Calculations on chalcopyrite cadmium tin phosphide (No. 122) (light: sun, lifetime: 1, gap: G0W0, bands: semilocal) with AMSET (on r2SCAN's bands) yield an electron mobility μn in the solar cell of 3276.7 cm²/(V s) and a μh in the photovoltaic cell of 229.3 cm²/(V s).
With AMSET (on r2SCAN's bands), we obtain for LiGe3SbTe5 (No. 160) an electron mobility μn in the solar cell of 185.7 cm²/(V s) and a μh in the photovoltaic cell of 116.9 cm²/(V s).
With AMSET (on r2SCAN's bands), we obtain for IrSbTe (P213) an electron mobility μn in the solar cell of 87.7 cm²/(V s) and a μh in the photovoltaic cell of 287.4 cm²/(V s).
With AMSET (on r2SCAN's bands), we obtain for rock-salt ScN (Fm-3m) an electron mobility μn in the solar cell of 893.1 cm²/(V s) and a μh in the photovoltaic cell of 405.8 cm²/(V s).